{"formula": "orthorhombic SnO2", "sg": "Pbcn, no. 60", "xc": "DFT (r2SCAN)", "electron Frohlich coupling": 0.997, "electron polaron binding [meV]": 72, "electron polaron mass [m_e]": 0.26, "hole Frohlich coupling": 4.70, "hole polaron binding [meV]": 360, "mean longitudinal polar phonon [meV]": 71}
{"formula": "tetragonal Zn2SiS4", "sg": "I-42m, no. 121", "xc": "DFT (r2SCAN)", "electron Frohlich coupling": 0.825, "electron polaron binding [meV]": 33, "electron polaron mass [m_e]": 0.40, "hole Frohlich coupling": 1.23, "hole polaron binding [meV]": 49, "hole polaron mass [m_e]": 0.99}
{"formula": "rhombohedral Zn2TeSe", "sg": "R3m, no. 160", "xc": "r2SCAN+rVV10 and r2SCAN", "electron Frohlich coupling": 0.314, "electron polaron binding [meV]": 8.8, "electron polaron mass [m_e]": 0.14, "hole Frohlich coupling": 0.600, "hole polaron binding [meV]": 17, "hole polaron mass [m_e]": 0.51}
{"formula": "glaserite-type K3LuV2O8", "xc": "DFT (r2SCAN)", "electron Frohlich coupling": 6.45, "hole Frohlich coupling": 10.2, "mean longitudinal polar phonon [meV]": 37}
{"formula": "Ba(NO3)Cl", "sg": "Pnma", "xc": "DFT (r2SCAN)", "electron Frohlich coupling": 8.42, "hole Frohlich coupling": 9.58, "mean longitudinal polar phonon [meV]": 28}
{"formula": "MgCdO2", "sg": "Pmmn", "xc": "DFT (r2SCAN)", "electron Frohlich coupling": 1.41, "electron polaron binding [meV]": 88, "electron polaron mass [m_e]": 0.34, "hole Frohlich coupling": 3.80, "hole polaron binding [meV]": 247, "mean longitudinal polar phonon [meV]": 61}
{"formula": "monoclinic RbNdW2O8", "sg": "C2/c, no. 15", "xc": "DFT (r2SCAN)", "electron Frohlich coupling": 5.09, "electron polaron binding [meV]": 332, "mean longitudinal polar phonon [meV]": 60}
{"formula": "tetragonal Y2MoSiO8", "sg": "I-4, no. 82", "xc": "DFT (r2SCAN)", "electron Frohlich coupling": 5.24, "electron polaron binding [meV]": 362, "hole Frohlich coupling": 6.96, "mean longitudinal polar phonon [meV]": 64}
{"formula": "rhombohedral Cs2LiInCl6", "sg": "R-3m, no. 166", "xc": "r2SCAN+rVV10 and r2SCAN", "electron Frohlich coupling": 4.79, "electron polaron binding [meV]": 136, "hole Frohlich coupling": 6.67, "mean longitudinal polar phonon [meV]": 26}
{"formula": "rock-salt SrS", "xc": "r2SCAN+rVV10 and r2SCAN", "electron Frohlich coupling": 1.75, "electron polaron binding [meV]": 65, "electron polaron mass [m_e]": 0.60, "hole Frohlich coupling": 2.35, "hole polaron binding [meV]": 88, "hole polaron mass [m_e]": 1.5}
{"formula": "BaCa(CO3)2", "sg": "P21/m", "xc": "DFT (r2SCAN)", "electron Frohlich coupling": 6.02, "hole Frohlich coupling": 8.32, "mean longitudinal polar phonon [meV]": 46}
{"formula": "orthorhombic BaS2", "sg": "Immm, no. 71", "xc": "r2SCAN+rVV10 and r2SCAN", "electron Frohlich coupling": 2.23, "electron polaron binding [meV]": 58, "electron polaron mass [m_e]": 0.77, "hole Frohlich coupling": 2.49, "hole polaron binding [meV]": 63, "hole polaron mass [m_e]": 1.2}
{"formula": "triclinic K2CaV2O7", "sg": "P-1, no. 2", "xc": "DFT (r2SCAN)", "electron Frohlich coupling": 12.9, "hole Frohlich coupling": 11.6, "mean longitudinal polar phonon [meV]": 49}
{"formula": "SrGa2As2O7", "sg": "R32", "xc": "DFT (r2SCAN)", "electron Frohlich coupling": 6.18, "mean longitudinal polar phonon [meV]": 41}
{"formula": "orthorhombic MgZnO2", "sg": "Pmc2_1, no. 26", "xc": "DFT (r2SCAN)", "electron Frohlich coupling": 1.13, "electron polaron binding [meV]": 88, "electron polaron mass [m_e]": 0.37, "hole Frohlich coupling": 3.97, "hole polaron binding [meV]": 325, "hole polaron mass [m_e]": 12}
{"formula": "monoclinic Lu2GeO5", "sg": "P2_1/c, no. 14", "xc": "DFT (r2SCAN)", "electron Frohlich coupling": 1.87, "electron polaron binding [meV]": 119, "electron polaron mass [m_e]": 0.61, "hole Frohlich coupling": 6.70, "mean longitudinal polar phonon [meV]": 62}
{"formula": "orthorhombic Cs2Al2Si3O10", "sg": "Fdd2, no. 43", "xc": "DFT (r2SCAN)", "electron Frohlich coupling": 4.53, "electron polaron binding [meV]": 156, "electron polaron mass [m_e]": 1.4, "hole Frohlich coupling": 13.3, "mean longitudinal polar phonon [meV]": 32}
{"formula": "fluorite CaF2", "xc": "DFT (r2SCAN)", "electron Frohlich coupling": 3.63, "electron polaron binding [meV]": 225, "electron polaron mass [m_e]": 1.3, "hole Frohlich coupling": 8.15, "mean longitudinal polar phonon [meV]": 59}
{"formula": "orthorhombic BaLaON", "sg": "Pca2_1, no. 29", "xc": "DFT (r2SCAN)", "electron Frohlich coupling": 1.48, "electron polaron binding [meV]": 83, "electron polaron mass [m_e]": 0.60, "hole Frohlich coupling": 2.99, "hole polaron binding [meV]": 171, "hole polaron mass [m_e]": 3.5}
{"formula": "BaMgP2O7", "sg": "P21/c", "xc": "DFT (r2SCAN)", "electron Frohlich coupling": 3.12, "electron polaron binding [meV]": 168, "electron polaron mass [m_e]": 1.0, "mean longitudinal polar phonon [meV]": 52}
{"formula": "orthorhombic Ca2InAlO5", "sg": "Cmc2_1, no. 36", "xc": "DFT (r2SCAN)", "electron Frohlich coupling": 1.84, "electron polaron binding [meV]": 128, "electron polaron mass [m_e]": 0.54, "hole Frohlich coupling": 5.45, "hole polaron binding [meV]": 406, "mean longitudinal polar phonon [meV]": 68}
{"formula": "triclinic RuP3", "sg": "P-1, no. 2", "xc": "DFT (r2SCAN)", "electron Frohlich coupling": 0.242, "electron polaron binding [meV]": 11, "electron polaron mass [m_e]": 0.72, "hole Frohlich coupling": 0.348, "hole polaron binding [meV]": 15, "hole polaron mass [m_e]": 1.3}
{"formula": "SrZrTeO6", "sg": "P312", "xc": "DFT (r2SCAN)", "electron Frohlich coupling": 2.56, "electron polaron binding [meV]": 154, "electron polaron mass [m_e]": 0.99, "hole Frohlich coupling": 8.75, "mean longitudinal polar phonon [meV]": 59}
{"formula": "larnite (Ca2SiO4)", "xc": "DFT (r2SCAN)", "electron Frohlich coupling": 2.62, "electron polaron binding [meV]": 170, "electron polaron mass [m_e]": 0.88, "mean longitudinal polar phonon [meV]": 63}
{"formula": "CuGa5S8", "sg": "P-42m", "xc": "DFT (r2SCAN)", "electron Frohlich coupling": 0.546, "electron polaron binding [meV]": 20, "electron polaron mass [m_e]": 0.26, "hole Frohlich coupling": 1.80, "hole polaron binding [meV]": 67}
{"formula": "monoclinic Rb2KHoF6", "sg": "P2_1/c, no. 14", "xc": "DFT (r2SCAN)", "electron Frohlich coupling": 5.85, "hole Frohlich coupling": 38.1, "mean longitudinal polar phonon [meV]": 31}
{"formula": "monoclinic Ga2TeSe2", "sg": "Cc, no. 9", "xc": "r2SCAN+rVV10 and r2SCAN", "electron Frohlich coupling": 0.578, "electron polaron binding [meV]": 13, "hole Frohlich coupling": 0.986, "hole polaron binding [meV]": 23, "mean longitudinal polar phonon [meV]": 22}
{"formula": "cubic Cu2MoO4", "sg": "Fd-3m, no. 227", "xc": "DFT (r2SCAN)", "electron Frohlich coupling": 0.608, "electron polaron binding [meV]": 20, "electron polaron mass [m_e]": 1.7, "mean longitudinal polar phonon [meV]": 33}
{"formula": "rhombohedral Cu3TeS3F", "sg": "R3m, no. 160", "xc": "DFT (r2SCAN)", "electron Frohlich coupling": 0.725, "electron polaron binding [meV]": 15, "electron polaron mass [m_e]": 0.60, "hole Frohlich coupling": 0.775, "hole polaron binding [meV]": 16, "hole polaron mass [m_e]": 0.82}
{"formula": "hexagonal RbPbIO6", "sg": "P6_322, no. 182", "xc": "DFT (r2SCAN)", "electron Frohlich coupling": 2.68, "electron polaron binding [meV]": 121, "electron polaron mass [m_e]": 0.97, "mean longitudinal polar phonon [meV]": 45}
{"formula": "YAgMgF6", "sg": "P42nm", "xc": "DFT (r2SCAN)", "electron Frohlich coupling": 4.01, "electron polaron binding [meV]": 201, "electron polaron mass [m_e]": 1.6, "hole Frohlich coupling": 16.1, "mean longitudinal polar phonon [meV]": 47}
{"formula": "tetragonal Ag2InGaTe4", "sg": "I-4, no. 82", "xc": "r2SCAN+rVV10 and r2SCAN", "electron Frohlich coupling": 0.133, "electron polaron binding [meV]": 2.8, "electron polaron mass [m_e]": 0.074, "hole Frohlich coupling": 0.265, "hole polaron binding [meV]": 5.6, "mean longitudinal polar phonon [meV]": 21}